Within SevenNet-0 (machine-learned potential), Sn2Sb2Se5 in Cm is found to have a volume of the unit cell of 535.7 Å³ and a number of formula units Z of 2. Within SevenNet-l3i5 (machine-learned potential), CsRbK2Zn2O4 in Amm2 is found to have a volume of the unit cell of 480.2 Å³ and a number of atoms in the cell of 20. Within DFT (r2SCAN), Mg8TiHg6Zn in Pmm2 is found to have a volume of the unit cell of 318.6 Å³, a number of atoms in the cell of 16 and a volume per atom of 19.91 Å³. TaMo7 in Cmmm was studied in hybrid DFT (HSE06), where its volume of the unit cell equals 251.1 Å³ and its number of atoms in the cell equals 16. Within r²SCAN+rVV10, Sc2HfSb3 in I4/mmm is found to have a volume of the unit cell (12 atoms) of 295.9 Å³. Within BEEF-vdW, V3Mo2 in R-3m is found to have a volume of the unit cell (hexagonal axes) of 215.4 Å³ and a number of formula units Z of 3. Zr2TaSb in P4/mmm was studied in OFR2, where its volume of the unit cell (Z = 1) equals 82.60 Å³. Within DFT (r2SCAN), Zr3Ti3Al2Si in P-62m is found to have a volume of the unit cell (9 atoms) of 168.0 Å³ and a volume per atom of 18.67 Å³.